In experiments on MoB2 (hexagonal, P6/mmm), the density is 8 g/cm³. In experiments on MoB2 (phase not stated), the cohesive energy is 446.1 kcal/mol (derived from the formation enthalpy) and the Sommerfeld coefficient is 3.39 mJ/(mol K²). r²SCAN predicts that MoB$_{2}$ (P6$_{3}$/mmc, hexagonal) has an E$_{hull}$ of 0.0 meV/atom, a cohesive energy E$_{c}$ of 6.45 eV atom⁻¹, a density of states at the Fermi energy of 0.24 per eV per atom, an unenhanced Sommerfeld coefficient γ of 1.68 mJ/(mol K²) and a D$_{calc}$ of 7.13 g/cm^3.

r²SCAN gives La$_{2}$ScIr$_{4}$Sb$_{3}$ (P-4m2, tetragonal) an E$_{hull}$ of 95 meV/atom, a cohesive energy E$_{c}$ of 5.67 eV atom⁻¹, a density of states at the Fermi energy of 0.53 per eV per atom, an unenhanced Sommerfeld coefficient γ of 12.4 mJ/(mol K²), a D$_{calc}$ of 11.24 g/cm^3 and a spin-orbit-corrected formation energy per atom of -0.847 eV atom⁻¹.

r²SCAN predicts that Pt$_{2}$Ag$_{2}$Au$_{3}$ (C2/m, monoclinic) has an E$_{hull}$ of 46 meV/atom, a cohesive energy E$_{c}$ of 3.92 eV atom⁻¹, a density of states at the Fermi energy of 0.35 per eV per atom, an unenhanced Sommerfeld coefficient γ of 5.74 mJ/(mol K²), a D$_{calc}$ of 17 g/cm^3 and a spin-orbit-corrected formation energy per atom of -0.007 eV atom⁻¹.

r2SCAN+rVV10 gives ZnIn$_{2}$SeS$_{3}$ (P1, triclinic) an isochoric molar heat capacity at 50 K of 53.9 J/(mol K), an isochoric molar heat capacity at 100 K of 101.5 J/(mol K), an isochoric molar heat capacity at 200 K of 146.3 J/(mol K), an isochoric molar heat capacity at 298 K of 160.3 J/(mol K), an isochoric molar heat capacity at 600 K of 170.8 J/(mol K) and an isochoric molar heat capacity at 1000 K of 173.6 J/(mol K).

r²SCAN predicts that ordered ScPtGa$_{1.5}$Al$_{0.5}$ (Cm, monoclinic) has an E$_{hull}$ of 17 meV/atom, a cohesive energy E$_{c}$ of 4.92 eV atom⁻¹, a density of states at the Fermi energy of 0.35 per eV per atom, an unenhanced Sommerfeld coefficient γ of 3.32 mJ/(mol K²), a D$_{calc}$ of 8.77 g/cm^3 and a spin-orbit-corrected formation energy per atom of -0.974 eV atom⁻¹.

r²SCAN predicts that LaGa$_{2}$Al (Cmcm, orthorhombic) has an E$_{hull}$ of 62 meV/atom, a cohesive energy E$_{c}$ of 3.91 eV atom⁻¹, a density of states at the Fermi energy of 0.29 per eV per atom, an unenhanced Sommerfeld coefficient γ of 2.72 mJ/(mol K²) and a D$_{calc}$ of 5.80 g/cm^3.

r²SCAN gives Co–Fe–Ga–B glass (55 at.% Co, 22 at.% Fe, 8 at.% Ga and 15 at.% B) (remark: a learned potential made the glass) a phonon entropy at room temperature of 3.27 k_B per atom and a vibrational zero-point energy of 44.0 meV/atom.

r²SCAN gives full-Heusler Co$_{2}$ZrGa an E$_{hull}$ of 0.0 meV/atom, a cohesive energy E$_{c}$ of 4.93 eV atom⁻¹, a density of states at the Fermi energy of 0.25 per eV per atom, an unenhanced Sommerfeld coefficient γ of 2.32 mJ/(mol K²) and a D$_{calc}$ of 8.29 g/cm^3.

r²SCAN gives Sr$_{3}$PtAu (P2$_{1}$/c, monoclinic) an E$_{hull}$ of 16 meV/atom, a cohesive energy E$_{c}$ of 3.64 eV atom⁻¹, a density of states at the Fermi energy of 0.51 per eV per atom, an unenhanced Sommerfeld coefficient γ of 6.05 mJ/(mol K²), a D$_{calc}$ of 6.62 g/cm^3 and a spin-orbit-corrected formation energy per atom of -0.714 eV atom⁻¹.

r2SCAN+rVV10, harmonic predicts that Si$_{2}$Se (Cmcm, orthorhombic) has a r2SCAN first phonon gap ω$_{top}$/ω$_{bottom}$ (no gap = 1) of 1, a zero-point energy (ZPE) calculated with r2SCAN of 51.0 meV/atom and a phonon entropy at 298 K calculated with r2SCAN of 79.2 J/(mol K).

PBEsol+DMFT gives Co$_{3}$P$_{4}$ (Immm, orthorhombic) a Sommerfeld coefficient γ of 13.146 mJ/(mol K²).

r²SCAN gives V$_{2}$IrGe (P2$_{1}$/m, monoclinic) an E$_{hull}$ of 117 meV/atom, a cohesive energy E$_{c}$ of 5.51 eV atom⁻¹, a density of states at the Fermi energy of 0.58 per eV per atom, an unenhanced Sommerfeld coefficient γ of 5.48 mJ/(mol K²), a D$_{calc}$ of 11.04 g/cm^3 and a spin-orbit-corrected formation energy per atom of -0.416 eV atom⁻¹.

r²SCAN gives ZrTa$_{2}$Ir$_{9}$ (P4/mmm, tetragonal) an E$_{hull}$ of 0.0 meV/atom, a cohesive energy E$_{c}$ of 7.92 eV atom⁻¹, a density of states at the Fermi energy of 0.40 per eV per atom, an unenhanced Sommerfeld coefficient γ of 11.4 mJ/(mol K²), a D$_{calc}$ of 20.1 g/cm^3 and a spin-orbit-corrected formation energy per atom of -0.772 eV atom⁻¹.

PBEsol+DMFT gives BaCaCo$_{5}$Ge$_{4}$ (Cm, monoclinic) a Sommerfeld coefficient γ of 26.74 mJ/(mol K²).

r²SCAN predicts that LaRuGa (Pnma, orthorhombic) has an E$_{hull}$ of 99 meV/atom, a cohesive energy E$_{c}$ of 4.86 eV atom⁻¹, a density of states at the Fermi energy of 0.56 per eV per atom, an unenhanced Sommerfeld coefficient γ of 3.93 mJ/(mol K²) and a D$_{calc}$ of 8.34 g/cm^3.

r2SCAN+rVV10 predicts that Hg$_{4}$BeSe$_{5}$ (I-4, tetragonal) has a lattice vibrational entropy at 50 K of 121 J/(mol K), a lattice vibrational entropy at 100 K of 224 J/(mol K), a lattice vibrational entropy at 200 K of 364 J/(mol K), a lattice vibrational entropy at 298 K of 455 J/(mol K), a lattice vibrational entropy at 600 K of 624 J/(mol K) and a lattice vibrational entropy at 1000 K of 750 J/(mol K).

r²SCAN gives HfNi$_{2}$Si$_{2}$ (I4/mmm, tetragonal) a min. optical phonon freq. at Γ (imag. as negative) of 138.2 1/cm, a linear CTE α$_{avg}$ (300 K) of 8.931 ppm/°C, a heat-capacity-weighted average of the mode Grüneisen parameters at room temperature of 1.859, a Cp (300 K) of 111.60 J/(mol K) and a standard entropy at 298.15 K of 132.05 J/(mol K).

r²SCAN predicts that Pd$_{5}$Pt (C2/m, monoclinic) has an E$_{hull}$ of 2 meV/atom, a cohesive energy E$_{c}$ of 4.38 eV atom⁻¹, a density of states at the Fermi energy of 1.39 per eV per atom, an unenhanced Sommerfeld coefficient γ of 19.56 mJ/(mol K²), a D$_{calc}$ of 13.4 g/cm^3 and a spin-orbit-corrected formation energy per atom of -0.020 eV atom⁻¹.

r2SCAN+U gives TiVO$_{4}$ (Pmn2$_{1}$, orthorhombic) a lattice vibrational entropy at 50 K of 3.0 J/(mol K), a lattice vibrational entropy at 100 K of 17.4 J/(mol K), a lattice vibrational entropy at 200 K of 57.6 J/(mol K), a lattice vibrational entropy at 298 K of 96.0 J/(mol K), a lattice vibrational entropy at 600 K of 183.6 J/(mol K) and a lattice vibrational entropy at 1000 K of 255.6 J/(mol K).

r²SCAN predicts that NiRhSn4 (P4/mmm) has an E$_{hull}$ of 0.0 meV/atom, a cohesive energy E$_{c}$ of 4.13 eV atom⁻¹, a density of states at the Fermi energy of 0.38 per eV per atom, an unenhanced Sommerfeld coefficient γ of 5.34 mJ/(mol K²), a D$_{calc}$ of 8.54 g/cm^3 and a spin-orbit-corrected formation energy per atom of -0.272 eV atom⁻¹.

PBEsol+DMFT gives Ti$_{2}$RuNiAl$_{2}$ (P-6m2, hexagonal) a Sommerfeld coefficient γ of 12.534 mJ/(mol K²).

r²SCAN predicts that Zn$_{3}$Al$_{2}$S$_{6}$ (R3, rhombohedral) has a lattice vibrational entropy at 50 K of 26 J/(mol K), a lattice vibrational entropy at 100 K of 88 J/(mol K), a lattice vibrational entropy at 200 K of 205 J/(mol K), a lattice vibrational entropy at 298 K of 294 J/(mol K), a lattice vibrational entropy at 600 K of 472 J/(mol K) and a lattice vibrational entropy at 1000 K of 609 J/(mol K).

r²SCAN predicts that SnO(SeO$_{3}$) (Ima2, orthorhombic) has an isochoric molar heat capacity at 50 K of 23.4 J/(mol K), an isochoric molar heat capacity at 100 K of 52.8 J/(mol K), an isochoric molar heat capacity at 200 K of 90.6 J/(mol K), an isochoric molar heat capacity at 298 K of 112.2 J/(mol K), an isochoric molar heat capacity at 600 K of 136.8 J/(mol K) and an isochoric molar heat capacity at 1000 K of 144.6 J/(mol K).

r2SCAN+rVV10 gives HgBi$_{2}$ (C2/c, monoclinic) an E$_{hull}$ of 63 meV/atom, a cohesive energy E$_{c}$ of 1.88 eV atom⁻¹, a density of states at the Fermi energy of 0.38 per eV per atom, an unenhanced Sommerfeld coefficient γ of 2.70 mJ/(mol K²), a D$_{calc}$ of 10.97 g/cm^3 and a spin-orbit-corrected formation energy per atom of 0.065 eV atom⁻¹.

r²SCAN predicts that Ni5Pt6In (P2/m) has an E$_{hull}$ of 35 meV/atom, a cohesive energy E$_{c}$ of 5.17 eV atom⁻¹, a density of states at the Fermi energy of 0.81 per eV per atom, an unenhanced Sommerfeld coefficient γ of 23.0 mJ/(mol K²), a D$_{calc}$ of 15.74 g/cm^3 and a spin-orbit-corrected formation energy per atom of -0.172 eV atom⁻¹.

r²SCAN predicts that Zr$_{3}$FeZn$_{2}$ (P4/mmm, tetragonal) has an E$_{hull}$ of 32 meV/atom, a cohesive energy E$_{c}$ of 4.35 eV atom⁻¹, a density of states at the Fermi energy of 0.58 per eV per atom, an unenhanced Sommerfeld coefficient γ of 8.16 mJ/(mol K²) and a D$_{calc}$ of 7.16 g/cm^3.

PBEsol+DMFT predicts that the (100) surface plane of YNbSi (I4/mmm, tetragonal) (5.9 Å thick film) has a Sommerfeld coefficient γ of 10.056 mJ/(mol K²).

r2SCAN+rVV10 predicts that Ge–Te–Se glass (17 at.% Ge, 28 at.% Te and 55 at.% Se) (remark: a learned potential made the glass) has a phonon entropy at room temperature of 5.29 k_B per atom and a vibrational zero-point energy of 24.3 meV/atom.

r²SCAN predicts that RhPtSb (F-43m, cubic) has an E$_{hull}$ of 68 meV/atom, a cohesive energy E$_{c}$ of 4.86 eV atom⁻¹, a density of states at the Fermi energy of 0.83 per eV per atom, an unenhanced Sommerfeld coefficient γ of 5.85 mJ/(mol K²), a D$_{calc}$ of 12.46 g/cm^3 and a spin-orbit-corrected formation energy per atom of -0.270 eV atom⁻¹.

r²SCAN gives Y2BeO4 (Pnma) a lattice vibrational entropy at 50 K of 7.0 J/(mol K), a lattice vibrational entropy at 100 K of 27.3 J/(mol K), a lattice vibrational entropy at 200 K of 77.7 J/(mol K), a lattice vibrational entropy at 298 K of 123.2 J/(mol K), a lattice vibrational entropy at 600 K of 224.7 J/(mol K) and a lattice vibrational entropy at 1000 K of 308.0 J/(mol K).

r²SCAN predicts that YCu$_{2}$S$_{3}$ (C2/m, monoclinic) has an E$_{hull}$ of 100 meV/atom, a cohesive energy E$_{c}$ of 4.53 eV atom⁻¹, a density of states at the Fermi energy of 0.53 per eV per atom, an unenhanced Sommerfeld coefficient γ of 7.44 mJ/(mol K²) and a D$_{calc}$ of 4.54 g/cm^3.

r2SCAN+rVV10 gives InAlGaSnO$_{x}$ glass (In:Al:Ga:Sn = 62:16:15:7) (remark: a learned potential made the glass) a phonon entropy at room temperature of 2.44 k_B per atom and a vibrational zero-point energy of 67.2 meV/atom.